O_i in α-aluminium phosphate was studied in r2SCAN with HSE06 band edges, where its unpaired-spin count for q = +1 equals 1, its unpaired-spin count for q = 0 equals 0.00, its unpaired-spin count for q = -1 equals 1 and its unpaired-spin count for q = -2 equals 0.00. Within r2SCAN, Ag2Au4In (Cm) is found to have a formation energy from the elements of -0.12 eV per atom. Rb2KMnH6 (Fm-3m) was studied in r2SCAN, where its NV (300 K) equals 1.5e+21 cm⁻³ and its energy separation between the spin-up and spin-down valence-band maxima equals 1.40 eV. PdSe8Cl2 (Pbca) was studied in HSE06, where its calculated minimum vertical gap between the valence and conduction bands equals 2.30 eV and its calculated electronic band gap Eg with SOC included equals 2.20 eV. Within rev-vdW-DF2, Ir2CuAl (P4/mmm) is found to have a N(E) within ~0.2 eV of EF of 0.932 states/eV per atom and a Fermi-surface average of vF of 3.087 10⁵ m/s. AlB4N5 (R3m) (pressurized to 10 GPa) was studied in PBEsol (remark: without LO-TO splitting), where its highest phonon wavenumber at q = 0 (without LO–TO splitting) equals 1277 cm⁻¹. Within r2SCAN, BaCaSr4In2O2 (I4/mmm) is found to have a formation energy from the elements of -1.45 eV per atom. Within r2SCAN with HSE06 band edges, Cl_Ge in diamond-cubic germanium (Fd-3m) (in the growth environment that most promotes this defect) (remark: further charges may be stable) is found to have a defect formation energy ΔHD,q (q = +2, EF = EV) of 3.33 eV and a defect formation energy ΔHD,q (q = +1, EF = EV) of 3.27 eV.